Calculated properties

r2SCAN+rVV10 run on Ba2ScInS5 (Cmc21, #36), 300 K finished: intragrain lattice thermal conductivity along a for a grain size of 100 nm = 2.5 W/(m·K), κ_L along b in a single 100 nm grain = 0.88 W/(m·K), grain-interior phonon thermal conductivity parallel to c at 100 nm grain size = 1.2 W/(m·K)
rVV10 run on C5H10N2Te2 (C2/c, #15), at a pressure of 2 GPa (remark: doubtful) finished: electron effective mass = 1.45 mₑ
r2SCAN+U run on Zn2MnSbO6 (P1, #1) finished: single-crystal elastic constant C24 = 25.8 GPa, single-crystal elastic constant C25 = -5.4 GPa, single-crystal elastic constant C26 = 9.7 GPa, single-crystal elastic constant C34 = 27.8 GPa, single-crystal elastic constant C35 = -12.5 GPa, single-crystal elastic constant C36 = 1.1 GPa
DFT (r2SCAN) run on Na2WO2F4 (Pbcn, #60) finished: electronic contribution to the dielectric constant = 2.26, ionic dielectric constant ε_ion = 3.48, index of refraction (n) = 1.50, birefringence Δn = 0.035, reflectivity below the band gap = 0.040, electronic part of the polarisability (α_el) = 8.75 Å³ per formula unit
r2SCAN+rVV10 run on RbCrSnTe3 (P21/m, #11) finished: abs(C_Q) for Cr = 2.05 MHz, Cr NQR frequency ν_NQR (highest line) = 1.09 MHz, electric field gradient (EFG) V_zz at tin nuclei = -9.02 ×10²¹ V/m², Sn-site field-gradient asymmetry parameter = 0.08
r2SCAN with spin–orbit coupling run on C6H6CuN5 (Pmmn, #59), CB electrons finished: Seebeck coefficient at 600 K and a carrier concentration of 1e+18 cm⁻³ = -740 μV K⁻¹, Seebeck coefficient at 600 K and a carrier concentration of 1e+19 cm⁻³ = -542 μV K⁻¹, Seebeck coefficient at 600 K and a carrier concentration of 1e+20 cm⁻³ = -344 μV K⁻¹, Seebeck coefficient at 600 K and a carrier concentration of 1e+21 cm⁻³ = -157 μV K⁻¹
r2SCAN+rVV10 with HSE06 band edges run on film of MoS2 (0001) [R3m] on AgAlS2 (101) [I-42d] finished: valence band offset (MoS2 relative to AgAlS2) = 0.51 eV, conduction band offset (MoS2 relative to AgAlS2) = -1.28 eV
DFT (r2SCAN) run on ScPd8In2 (C2/m) finished: indium 5p occupation number per atom = 2.0, mean energy of the filled indium 5p states measured from the Fermi level = -3.70 eV
r2SCAN+rVV10 run on YNb3S6 (P6322, #182) finished: compression modulus = 93 GPa
r2SCAN with HSE06 band edges run on KScO2 (R-3m, #166), carbon on the oxygen site (CO) (remark: further charges may be stable) finished: full width at half maximum of the emission band at room temperature for electron capture at charge +4 = 0.80 eV
DFT (r2SCAN) run on K2Hf2O5 (Pnna, #52) finished: conduction-band density-of-states effective mass = 2.5 mₑ, effective density of states in the conduction band at room temperature = 1e+20 cm^-3, energy difference between the first and second conduction bands = 0.00 eV, effective mass of a hole (m*_h) = 5.6 mₑ, hole density-of-states effective mass = 13 mₑ, N_V (300 K) = 1.2e+21 cm^-3
DFT (r2SCAN) run on MgZr3Rh2 (P4mm, #99) finished: average Bader volume per Mg atom = 6.5 Å^3, average Bader volume per Zr atom = 18.6 Å^3, average Bader volume per Rh atom = 25.4 Å^3